DFT results

intermetallic CrZn7 (No. 225) by r²SCAN => states at the Fermi level per eV per atom of its element (Cr 3d) 0.64, states at the Fermi level per eV per atom of its element (Zn 3d) 0.007
yttrium tantalum carbide (YTaC2) (No. 62) by r²SCAN => states at the Fermi level per eV per atom of its element (Y 4d) 0.27, states at the Fermi level per eV per atom of its element (Ta 5d) 0.32, states at the Fermi level per eV per atom of its element (C 2p) 0.17
intermetallic Ba2Ag3In4Sn (No. 115) by r²SCAN => states at the Fermi level per eV per atom of its element (Ba 5d) 0.60, states at the Fermi level per eV per atom of its element (Ag 4d) 0.060, states at the Fermi level per eV per atom of its element (In 5s) 0.052, states at the Fermi level per eV per atom of its element (In 5p) 0.58, states at the Fermi level per eV per atom of its element (Sn 5s) 0.053, states at the Fermi level per eV per atom of its element (Sn 5p) 0.28
Ti4GeN2 (Cmcm) by r²SCAN => states at the Fermi level per eV per atom of its element (Ti 3d) 0.72, states at the Fermi level per eV per atom of its element (Ge 4s) 0.005, states at the Fermi level per eV per atom of its element (Ge 4p) 0.12, states at the Fermi level per eV per atom of its element (N 2p) 0.051